Calculated properties

Ga3Y2 in Fdd2, orthorhombic by PBE -> magnetization M 0.00 μB per atom
CdTi in P4/nmm, tetragonal by PBE (remark: doubtful) -> Fermi-surface average of v_F 3.584 10⁵ m/s
Cd2SiS4 in I-42m by r2SCAN -> magnetization M 0.00 μB per atom
SnTiSe4 in P2_1/m, monoclinic, 2D sheet, 2 layers thick by PBE+D3(BJ) -> energy of cleavage 0.43 J m-2
IrRu5 in R32, rhombohedral by r2SCAN -> D(E) averaged from about 0.2 eV below to about 0.2 eV above E_F 0.811 states/eV per atom, direction-averaged Drude plasma frequency 8.029 eV, bare in-plane plasma frequency ω_p,ab 7.700 eV, ħω_p,c 8.650 eV, direction-averaged ρλ 5.311 10⁻¹⁶ Ω m², ρλ figure of merit for basal-plane transport 5.942 10⁻¹⁶ Ω m²
Sr3Ag2Zn4Ga6 in I4/mmm by the learned potential PET-MAD, at its own relaxed structure and not DFT's -> volume after relaxation with a machine-learning potential only 20.57 Å³ per atom, formation energy E_f from a purely MLIP-based relaxation -0.406 eV/atom, distance to the convex hull for the structure optimised solely with a machine-learnt potential 6 meV/atom
L21 AlNi2Sc by r2SCAN -> average volume per atom 13.6 Å³ per atom
double perovskite YBa2SbO6 by r2SCAN -> theoretical Kane energy at the minimum direct band gap 0.00 eV
ScRh4Be6 in P-6m2 by a learned potential, harmonic, on a structure that the potential relaxed and DFT didn't -> lowest Γ-point optical phonon frequency from a machine-learned potential (negative if imaginary) -180 cm-1, MLIP highest zone-center phonon frequency without the non-analytical correction 609 cm-1, lowest vibrational wavenumber among modes that double the unit cell (machine-learned force field, negative when imaginary) -146 cm-1, imaginary soft-mode frequency from an ML potential (most negative value, 0 if none) -180 cm-1, MLIP maximum phonon frequency 609 cm-1
Co3La2Ge5 in Ibam, orthorhombic, spin-restricted by PBE -> modulus of rigidity 50 GPa, Young modulus 130 GPa
TaSc2AsN4 in P-6m2, hexagonal by PET-MAD-S 1.6 (machine-learned potential) -> lowest optical phonon frequency at Γ (imaginary shown as negative) -115.4 cm-1
HfNbV4 in R-3m by PBE -> formation energy from the elements -0.01 eV/atom
Ag2TeBr6 in R-3, rhombohedral by r2SCAN+rVV10 -> crystal density 5.23 g/cc, energy above the convex hull of competing phases 3 meV/atom, energy of cohesion 2.38 eV/atom
OsLaPO in P4/nmm, tetragonal by PET-MAD -> temperature derivative of pressure at constant volume and 300 K from a machine-learned interatomic potential 2.27 MPa/K
NaCl-type NaH by PBE -> maximum zone-centre phonon frequency ω_max of the modelled cell 839.5 cm-1, Voigt-Reuss-Hill Poisson ratio ν_VRH 0.175, longitudinal wave velocity of the polycrystalline aggregate 5.901 km s⁻¹, transverse sound velocity v_t of the polycrystalline aggregate 3.702 km s⁻¹, θ_D^el 501.9 K
BiLi2O2I in Pmm2, orthorhombic by r2SCAN+rVV10 -> average volume per atom 18.8 Å³ per atom